Calculated properties

Q: What does RPA+ on HSE06's orbitals give for Clᵢ migration in monoclinic O₂Zr (q=+1) (remark: The r2SCAN search in 96 sites also met a path whose top is at only about 1.2 eV; this method missed its lab check)?
A: The activation energy for migration in the (1 0 0) plane is 1.67 eV.